{"formula": "monoclinic V(BF₄)₂", "sg": "No. 12", "xc": "r2SCAN+U+rVV10", "formation energy per atom [eV atom⁻¹]": -3.0}
{"formula": "orthorhombic Mg₂Zn₂SiN₄", "sg": "No. 61", "xc": "r2SCAN", "formation energy per atom [eV atom⁻¹]": -0.7}
{"formula": "Rh5Ni", "sg": "P4/mmm", "xc": "PBEsol", "formation energy per atom [eV atom⁻¹]": 0.0}
{"formula": "InGaSSe2", "sg": "P3m1", "xc": "optB88-vdW", "remark": "doubtful: it includes the strain energy of another functional's geometry", "formation energy per atom [eV atom⁻¹]": -0.5}
{"formula": "orthorhombic La₂Co₂AlC", "sg": "No. 71", "xc": "r2SCAN", "formation energy per atom [eV atom⁻¹]": -0.3}
{"formula": "orthorhombic Ti₃Zn₂NiInAl₂", "sg": "No. 38", "xc": "optPBE-vdW", "formation energy per atom [eV atom⁻¹]": -0.3}
{"formula": "monoclinic cobalt monogermanide", "xc": "HSE06", "formation energy per atom [eV atom⁻¹]": 0.1}
{"formula": "hexagonal La₃MnAlSe₇", "sg": "No. 173", "xc": "r2SCAN+rVV10", "formation energy per atom [eV atom⁻¹]": -1.9}
{"formula": "FrRuCl6", "sg": "R-3", "xc": "LDA", "remark": "not the ground state; doubtful: it includes the strain energy of another functional's geometry", "formation energy per atom [eV atom⁻¹]": -1.0}
{"formula": "orthorhombic In₃Ga₂PAs₄", "sg": "No. 44", "xc": "r2SCAN", "formation energy per atom [eV atom⁻¹]": -0.4}
{"formula": "chalcopyrite ZnGeAs2", "sg": "I-42d", "xc": "MS2", "formation energy per atom [eV atom⁻¹]": -0.2, "observed": "formation enthalpy -73.2 kJ/mol"}
{"formula": "SrMoFe", "sg": "P4/nmm", "xc": "r2SCAN", "formation energy per atom [eV atom⁻¹]": 0.5}
{"formula": "triclinic C₂₈H₃₆S₂", "sg": "No. 2", "xc": "r2SCAN+rVV10", "formation energy per atom [eV atom⁻¹]": -0.1}
{"formula": "monoclinic Ag₂NaInBr₄", "sg": "No. 10", "xc": "PBEsol", "formation energy per atom [eV atom⁻¹]": -0.8}
{"formula": "trigonal La₄Pt₂I₃", "sg": "No. 164", "xc": "r2SCAN+rVV10", "formation energy per atom [eV atom⁻¹]": -1.4}
{"formula": "C36 HfZn2", "sg": "P63/mmc", "xc": "r2SCAN", "formation energy per atom [eV atom⁻¹]": -0.3}
{"formula": "orthorhombic C₁₀H₁₈N₄O₂", "sg": "No. 18", "xc": "r2SCAN+rVV10", "formation energy per atom [eV atom⁻¹]": -0.2}
{"formula": "monoclinic Ag₂ZnSnOTe₃", "sg": "No. 8", "xc": "MACE-MPA-0 (machine-learned potential)", "formation energy per atom [eV atom⁻¹]": -0.4}
{"formula": "orthorhombic Sr₂LaCu₃O₇", "sg": "No. 47", "xc": "r2SCAN", "formation energy per atom [eV atom⁻¹]": -2.0}
{"formula": "monoclinic barium bismuth oxide", "sg": "No. 12", "xc": "r2SCAN", "formation energy per atom [eV atom⁻¹]": -2.0}
{"formula": "Mn2Co4AlGe", "sg": "P4/nmm", "case": "2 + 2 superlattice", "xc": "PET-OMat-S (machine-learned potential)", "formation energy per atom [eV atom⁻¹]": -0.3}
{"formula": "rhombohedral ScZrB₂₄", "sg": "No. 166", "xc": "r2SCAN", "formation energy per atom [eV atom⁻¹]": -0.2}
{"formula": "orthorhombic Mg₁₄ZrAl", "sg": "No. 38", "xc": "r2SCAN", "formation energy per atom [eV atom⁻¹]": 0.0}
{"formula": "monoclinic Zr₂NiP", "sg": "No. 11", "xc": "r2SCAN", "formation energy per atom [eV atom⁻¹]": -1.1}